Computed values

Formula & Space group & Functional & Result \\
\hline
Ca3Cu2Ga2 & Pbcm & r²SCAN & average Bader charge of Ca 1.32 e; average Bader charge of Cu -0.82 e; average Bader charge of Ga -1.16 e \\
monoclinic K$_{2}$O$_{2}$F$_{2}$ & P2$_{1}$/c & r²SCAN & net magnetic moment μ 0.17 μB per atom \\